[DFT-LDA] Sc₂BiSe [C2/m, No. 12]: unit-cell volume (8 atoms) = 176.8 Å³
[DFT (PBE)] LiBe2SiGe [P4/nmm]: volume of the conventional unit cell = 141.9 Å³, number of formula units Z = 2
[PET-OMat-S (machine-learned potential)] Ti₆CN₅ [C2/m, No. 12]: unit cell volume = 233.2 Å³, number of formula units Z = 2
[HSE06 hybrid DFT] SnPb₃Ge₈ [Cm, No. 8]: cell volume (24 atoms) = 670.6 Å³
[HSE06+D3] Cs₂Pt [P3̄m1, No. 164]: cell volume V = 120.9 Å³, number of formula units Z = 1, volume per atom = 40.30 Å³
[r2SCAN meta-GGA] Sn₃GeO₅ [P2₁, No. 4]: volume of the unit cell = 296.8 Å³, number of atoms in the cell = 18
[revPBE] LuNi₂B₂C [I4/mmm, No. 139]: cell volume V (Z = 2) = 129.4 Å³, volume per atom = 10.78 Å³
[r2SCAN meta-GGA] Zn2WO5 [I41/amd]: cell volume (Z = 4) = 427.5 Å³
[PET-OMAD-S (machine-learned potential)] SnGe [C2/m]: cell volume = 180.2 Å³, number of formula units Z = 4
[BEEF-vdW] Hf₂GaAs₃ [P4̄m2, No. 115]: unit cell volume = 113.5 Å³, number of formula units Z = 1, volume per atom = 18.91 Å³
[SevenNet-0 (machine-learned potential)] Zr₂N₂O [C2/m, No. 12]: volume of the conventional unit cell = 375.2 Å³, number of formula units Z = 6
[r2SCAN meta-GGA] SrIrFeB₂ [I4̄m2, No. 119]: cell volume (10 atoms) = 154.5 Å³
[r2SCAN meta-GGA] SmCuZnAs2 [P3m1]: unit cell volume (Z = 1) = 100.1 Å³, volume per atom = 20.02 Å³
[r2SCAN meta-GGA] AuVO₃ [R3̄, No. 148]: unit-cell volume (hexagonal axes, 30 atoms) = 364.2 Å³, volume per atom = 12.14 Å³
[DFT (PBE)] zincblende MgSe [F4̄3m, No. 216]: volume of the conventional unit cell (8 atoms) = 215.1 Å³
[HSE06 hybrid DFT] CrAu4 [I4/m] (remark: not the ground state): cell volume = 173.1 Å³, number of formula units Z = 2
[r2SCAN meta-GGA] Co₂Ni₃RuP₃ [Amm2, No. 38]: unit cell volume (18 atoms) = 201.4 Å³
[SevenNet-0 (machine-learned potential)] ScB4N5 [R3m]: conventional cell volume (hexagonal axes) = 213.6 Å³, number of atoms in the cell = 30
[r²SCAN+U] FeScTaO₅ [Pbca, No. 61]: unit cell volume (64 atoms) = 823.7 Å³
[r²SCAN+rVV10] ThBi₂ [P4/nmm, No. 129]: unit cell volume (Z = 2) = 190.4 Å³
[DFT (PBEsol)] Hf₃V₂C₃N₂ [I4/mmm, No. 139]: volume of the conventional unit cell = 214.0 Å³, number of formula units Z = 2
[DFT (PBEsol)] In₂CrN₃ [C2/m, No. 12]: unit cell volume = 136.8 Å³, number of atoms in the cell = 12
[DFT (PBE)] Ga₂TeSSe [Cc, No. 9]: conventional cell volume = 546.0 Å³, number of atoms in the cell = 20
[PET-MAD-S 1.6 (machine-learned potential)] RhAsS [Pca2₁, No. 29]: volume of the conventional unit cell = 195.9 Å³, number of formula units Z = 4